NaZnCl3 [R-3] / HSE06 / cell volume (hexagonal axes, 30 atoms) 676.6 Å³
Ag14ZnSn [Amm2] / r2SCAN / cell volume (Z = 2) 559.7 Å³ / volume per atom 17.49 Å³
WSiC₂ [P4̄m2] / PET-OMat-S (machine-learned potential) / conventional cell volume 47.37 Å³ / number of atoms in the cell 4
SrAuOBr [R3m] / PBE / conventional cell volume (hexagonal axes) 321.6 Å³ / number of atoms in the cell 12
scandium aluminum oxide (Sc₆Al₂O) [Fm3̄m] / r2SCAN / cell volume 688.7 Å³ / number of atoms in the cell 36
Mn9Si2Ge [P-3m1] / r2SCAN+rVV10 / unit cell volume (Z = 1) 150.3 Å³
magnesium metasilicate post-perovskite [Cmcm] / PET-OMAD-S (machine-learned potential) / cell volume V 163.8 Å³ / number of atoms in the cell 20
WAu₂ intermetallic [P6/mmm] / OFR2 / conventional cell volume 49.24 Å³ / number of atoms in the cell 3
digallium pentatelluride [I4/m] / PBEsol / cell volume V 422.2 Å³ / number of formula units Z 2 / volume per atom 30.16 Å³
Co₂CuAl₂ intermetallic [Cm] / HISS (remark: doubtful) / cell volume V 132.0 Å³ / number of formula units Z 2
ZrAl3-type InPd₃ / optB88-vdW / cell volume V 262.2 Å³ / number of atoms in the cell 16
Al₃SbP₂ [Cc] / PBE / unit-cell volume 565.4 Å³ / number of atoms in the cell 24
indium tin oxide (In₂SnO₂) [P3̄] / r2SCAN+rVV10 / unit-cell volume 1326 Å³ / number of formula units Z 15 / volume per atom 17.68 Å³
BiSrAsO₆ [P312] / SG4 / unit cell volume (9 atoms) 128.9 Å³
europium iron carbide (Eu₂FeC₄) [Ibam] / PBE+U / cell volume V 430.4 Å³ / number of formula units Z 4
ZrAuIn [P-62m] / PET-OMat-S (machine-learned potential) / unit cell volume (Z = 3) 189.0 Å³
GeSi₇ [R3m] / PBEsol / cell volume (hexagonal axes) 488.2 Å³ / number of atoms in the cell 24 / volume per atom 20.34 Å³
Mg3Rh2Ir [Cmmm] / r2SCAN / unit cell volume (Z = 2) 177.1 Å³ / volume per atom 14.76 Å³
Sn2NTe [Pmm2] / LDA / volume of the unit cell 87.13 Å³ / number of atoms in the cell 4 / volume per atom 21.78 Å³
Ti₄Y₄SiGe₃ [I4mm] / PBEsol / volume of the unit cell 485.9 Å³ / number of formula units Z 2 / volume per atom 20.24 Å³
CuZr [Cm] / revPBE / unit-cell volume (Z = 8) 286.2 Å³ / volume per atom 17.89 Å³
rubidium lutetium fluoride (RbLuF₄) [Pmma] / r2SCAN / unit cell volume 213.7 Å³ / number of formula units Z 2
MgHf₂Ti intermetallic [P4/mmm] / PET-MAD-S 1.6 (machine-learned potential) / unit-cell volume 83.93 Å³ / number of atoms in the cell 4 / volume per atom 20.98 Å³
TaVNb2Se10 [Pm] / PBEsol / cell volume 374.1 Å³ / number of atoms in the cell 14
orthorhombic platinum silicide [Pnma] / PBE / unit-cell volume 123.7 Å³ / number of formula units Z 4 / volume per atom 15.47 Å³
Ge₉C [Imm2] / GFN1-xTB (tight binding) / unit-cell volume (Z = 2) 434.8 Å³ / volume per atom 21.74 Å³
CsLiIn₄Bi₂ intermetallic [P3m1] / r2SCAN / unit cell volume (8 atoms) 272.5 Å³
LaCu₄Al intermetallic [Cmmm] / r2SCAN / unit cell volume 194.5 Å³ / number of formula units Z 2
europium cobalt silicide (EuCo₂Si₂) [I4/mmm] / PBE / unit cell volume 153.8 Å³ / number of formula units Z 2 / volume per atom 15.38 Å³
In₂K₂Si₃GeO₁₂ [P1] / PBEsol / unit cell volume (20 atoms) 252.2 Å³
iron indium nitride (Fe₇InN₂) [Fm3̄m] / r2SCAN / unit cell volume 456.0 Å³ / number of atoms in the cell 40
Ta₂WCo₅ intermetallic [Pmmm] / SevenNet-0 (machine-learned potential) / volume of the conventional unit cell 102.7 Å³ / number of formula units Z 1 / volume per atom 12.84 Å³